{"formula": "Cs2MgPb", "sg": "P4/nmm, no. 129", "xc": "r²SCAN", "cell volume (8 atoms) [Å³]": 431.6}
{"formula": "ordered Sn0.5Ge0.5SSe", "sg": "C2, no. 5", "xc": "GGA-PBEsol", "cell volume [Å³]": 293.6, "number of atoms in the cell": 12}
{"formula": "BiGaTiS5", "sg": "P3, no. 143", "xc": "r2SCAN+rVV10", "cell volume [Å³]": 1429, "number of atoms in the cell": 64, "volume per atom [Å³]": 22.33}
{"formula": "Zr2PdAuGa4", "sg": "Amm2", "xc": "MACE-MPA-0 (machine-learned potential)", "cell volume [Å³]": 279.8, "number of atoms in the cell": 16, "volume per atom [Å³]": 17.49}
{"formula": "Zr3Ge3Ta2C2", "sg": "Fmmm", "xc": "PET-MAD-S 1.6 (machine-learned potential)", "cell volume (40 atoms) [Å³]": 664.1}
{"formula": "C7H5BrN2S", "sg": "P-1", "xc": "r2SCAN+rVV10", "cell volume [Å³]": 395.2, "number of formula units Z": 2}
{"formula": "K3B2V3O12", "sg": "P-62m, no. 189", "xc": "PBE+U", "cell volume [Å³]": 240.2, "number of formula units Z": 1}
{"formula": "RbCeSe2", "sg": "R-3m, no. 166", "xc": "MS1", "cell volume (hexagonal axes, Z = 3) [Å³]": 407.6}
{"formula": "TiAl2", "sg": "Pmmn, no. 59", "xc": "r2SCAN+rVV10", "cell volume [Å³]": 97.67, "number of formula units Z": 2}
{"formula": "CsPb26Se26F", "sg": "Fm-3m, no. 225", "xc": "r²SCAN", "cell volume [Å³]": 6381, "number of formula units Z": 4}
{"formula": "Be2Zn2Se3S", "sg": "Cm, no. 8", "xc": "GGA-PBEsol", "cell volume [Å³]": 299.0, "number of formula units Z": 2}
{"formula": "Ti2ZrO6", "sg": "Immm, no. 71", "xc": "GGA-PBEsol", "cell volume [Å³]": 174.8, "number of atoms in the cell": 18}
{"formula": "Mn13V2O30", "sg": "R-3, no. 148", "xc": "r2SCAN+U+rVV10", "cell volume (hexagonal axes) [Å³]": 1613, "number of atoms in the cell": 135, "volume per atom [Å³]": 11.95}
{"formula": "Rb2Na5O2Cl3", "sg": "I4/mmm, no. 139", "xc": "r²SCAN", "cell volume [Å³]": 530.6, "number of atoms in the cell": 24, "volume per atom [Å³]": 22.11}
{"formula": "Sc2PdAl3", "sg": "R-3m", "xc": "HSE12s", "cell volume (hexagonal axes, 18 atoms) [Å³]": 315.5, "volume per atom [Å³]": 17.53}
{"formula": "Pb2NbTaO6", "sg": "P4/mmm", "xc": "r2SCAN-L", "cell volume (10 atoms) [Å³]": 134.6}
{"formula": "Nb2Ni9Al", "sg": "P4/mmm, no. 123", "xc": "r²SCAN", "cell volume [Å³]": 140.4, "number of atoms in the cell": 12}
{"formula": "ordered Rb0.5K1.5NaAs", "sg": "P3m1, no. 156", "xc": "DFT-LDA", "cell volume (8 atoms) [Å³]": 244.7, "volume per atom [Å³]": 30.59}
{"formula": "Heusler Co2MnSi", "xc": "r2SCANh", "cell volume [Å³]": 173.4, "number of atoms in the cell": 16}
{"formula": "LiTlS", "sg": "P4/nmm", "xc": "GGA-PBEsol", "cell volume [Å³]": 126.3, "number of atoms in the cell": 6, "volume per atom [Å³]": 21.05}
{"formula": "Cd3PBrI2", "sg": "Pm, no. 6", "xc": "CHGNet 0.3.0 (machine-learned potential)", "cell volume (Z = 1) [Å³]": 262.3}
{"formula": "TlAgTe2", "sg": "I-4m2, no. 119", "xc": "GGA-PBE", "cell volume (8 atoms) [Å³]": 241.9}
{"formula": "Ba4AsPCl2", "sg": "P2/m", "xc": "r2SCAN+rVV10", "cell volume [Å³]": 282.7, "number of formula units Z": 1}
{"formula": "TaAlB4", "sg": "P6/mmm, no. 191", "xc": "r²SCAN", "cell volume [Å³]": 52.80, "number of formula units Z": 1}
{"formula": "Sc2AuGa3", "sg": "P3m1, no. 156", "xc": "PET-MAD-S 1.6 (machine-learned potential)", "cell volume (6 atoms) [Å³]": 109.8}
{"formula": "hexagonal delafossite CuScO2", "xc": "GGA-PBE", "cell volume (Z = 2) [Å³]": 104.2, "volume per atom [Å³]": 13.02}
{"formula": "ordered Ga0.5Al0.5Ni", "sg": "Fm-3m, no. 225", "xc": "r²SCAN", "cell volume [Å³]": 188.8, "number of atoms in the cell": 16}
{"formula": "GaB3Sb3As", "sg": "Pmm2", "xc": "PET-MAD-S 1.6 (machine-learned potential)", "cell volume (Z = 1) [Å³]": 153.0}
{"formula": "HfPd7As2", "sg": "I4/mmm, no. 139", "xc": "r2SCAN+rVV10", "cell volume (Z = 2) [Å³]": 324.2}
{"formula": "clinopyroxene CaMgSi2O6", "xc": "r²SCAN", "cell volume [Å³]": 439.6, "number of atoms in the cell": 40}
{"formula": "HfSn", "sg": "P213", "xc": "r²SCAN", "cell volume [Å³]": 179.6, "number of formula units Z": 4}
{"formula": "Ag2As2S3Te3", "sg": "Cm", "xc": "GGA-PBEsol", "cell volume [Å³]": 490.5, "number of formula units Z": 2}